First-principles data

r2SCAN predicts that Ba2ZnUO6 (Fm-3m) has a cell volume of 592.4 Å³ and a number of formula units Z of 4.

PET-OMat-S (machine-learned potential) predicts that Sn3Ge5 (Pmm2) has a conventional cell volume of 228.1 Å³, a number of formula units Z of 1 and a volume per atom of 28.51 Å³.

SevenNet-l3i5 (machine-learned potential) gives Co3Ni2Ru (P-3m1) a cell volume (6 atoms) of 68.69 Å³.

rSCAN predicts that Li2PdGa (F-43m) has a cell volume V of 221.3 Å³ and a number of formula units Z of 4.

HSE06 predicts that Ba2AgSbO6 (I4/m) has a unit cell volume of 290.2 Å³ and a number of atoms in the cell of 20.

r2SCAN+rVV10 gives HgCd3As2Br2 (P2/m) a unit cell volume of 228.3 Å³, a number of atoms in the cell of 8 and a volume per atom of 28.54 Å³.

r2SCAN gives CsMnO2 (Fd-3m) a unit cell volume (32 atoms) of 629.2 Å³ and a volume per atom of 19.66 Å³.

PBEsol gives NbV5IrAu (Pmm2) a cell volume V (Z = 1) of 113.3 Å³ and a volume per atom of 14.16 Å³.

r2SCAN predicts that HfTiN2 (P63/mmc) has a unit cell volume of 84.16 Å³ and a number of formula units Z of 2.

GAM predicts that LiO (C2/m) has a volume of the conventional unit cell of 74.74 Å³ and a number of atoms in the cell of 8.

SevenNet-0 (machine-learned potential) gives Mg2CrTaN4 (P2/m) a unit cell volume (8 atoms) of 83.20 Å³.

PBE predicts that Ga7Te10 (R32) has a cell volume (hexagonal axes) of 3418 Å³, a number of formula units Z of 6 and a volume per atom of 33.51 Å³.

r2SCAN+rVV10 predicts that K2Sn2S3 (I213) has a unit cell volume (Z = 4) of 875.0 Å³.

r2SCAN predicts that Zr2Hg (I4/mmm) has a unit cell volume (6 atoms) of 134.5 Å³.

r2SCAN predicts that Ti2CN (Pnnm) has a unit-cell volume (Z = 2) of 78.84 Å³ and a volume per atom of 9.855 Å³.

r2SCANh predicts that pyrite-type MnTe2 has a cell volume (Z = 4) of 341.2 Å³ and a volume per atom of 28.43 Å³.